| Formula | Space group | Functional | Color coordinate L* | a* value | b* value | CIELAB chroma C* |
|---|---|---|---|---|---|---|
| Hf4Al11Si | Pmmm | DFT (r2SCAN) | 81 | 0.00 | 3 | 3 |
| Y2AuTe | Cmcm | r2SCAN+rVV10 | 66 | 6 | 11 | 13 |
| MgCo6P4 | P-6m2 | DFT (r2SCAN) | 76 | 1 | 6 | 6 |
| AgZn4Ga5 | C2/m | DFT (r2SCAN) | 93 | 0.00 | 0.00 | 1 |
| TiMnPd2 | I4/mmm | DFT (r2SCAN) | 78 | -2 | 1 | 2 |
| Ca2Pd6Sn | P-3m1 | DFT (r2SCAN) | 79 | 2 | 2 | 3 |
| LaIn | P4/mmm | DFT (r2SCAN) | 82 | -2 | 2 | 3 |
| SrPt2Al3 | C2/m | DFT (r2SCAN) | 84 | -2 | 17 | 17 |
| Ta3PdAu | I4mm | DFT (r2SCAN) | 77 | 1 | -1 | 1 |
| gold monoselenide | C2/c | DFT (r2SCAN) | 74 | 1 | 6 | 6 |
| ScZnInSn | Pmmm | DFT (r2SCAN) | 85 | -1 | 6 | 6 |
| Tl2PaSn2S6 | C2/m | r2SCAN+rVV10 | 59 | 7 | -10 | 12 |
| AgSn5As4 | I4/mmm | DFT (r2SCAN) | 89 | -1 | -2 | 2 |
| Y3Rh4Si4 | Immm | DFT (r2SCAN) | 77 | 4 | 10 | 11 |
| ZrPd2P2 | P-3m1 | DFT (r2SCAN) | 72 | 3 | -3 | 4 |
| La3As2Se | P-3m1 | r2SCAN+rVV10 | 62 | -3 | 1 | 3 |
| Ca2In4Sn3 | C2/m | DFT (r2SCAN) | 90 | 0.00 | 1 | 1 |
| ScRhPtAl | F-43m | DFT (r2SCAN) | 68 | 13 | 3 | 13 |
| Rh2IrGa3 | P4/mmm | DFT (r2SCAN) | 74 | -1 | -1 | 1 |
| ZrAsS | Immm | DFT (r2SCAN) | 74 | -1 | 4 | 4 |
| Ta3Ge2 | P4/mbm | DFT (r2SCAN) | 79 | 1 | 7 | 7 |
| YPd5Al2 | I4/mmm | DFT (r2SCAN) | 74 | 0.00 | -4 | 4 |
| CaPd2Si | Pnma | DFT (r2SCAN) | 77 | -5 | 5 | 7 |
| AgAu2Al2 | P4/mbm | DFT (r2SCAN) | 90 | 1 | 2 | 2 |
| AuCdSb | F-43m | DFT (r2SCAN) | 78 | -2 | -11 | 11 |
| Ca3Al8 | Immm | DFT (r2SCAN) | 80 | -1 | -4 | 4 |
| Ba3Mg9Ag2 | Immm | DFT (r2SCAN) | 85 | 3 | 3 | 4 |
| Sc2CoRh | P4/mmm | DFT (r2SCAN) | 71 | 2 | -3 | 3 |
| UPd2Al3 | P6/mmm | DFT (r2SCAN) | 77 | -1 | 11 | 11 |
| Sc6Ni5Cu | Cmmm | DFT (r2SCAN) | 65 | 5 | -3 | 6 |
| La3Ag4Au4 | Immm | DFT (r2SCAN) | 79 | 1 | 11 | 11 |
| CaY2ScBi4 | P2/m | r2SCAN+rVV10 | 67 | 3 | -4 | 5 |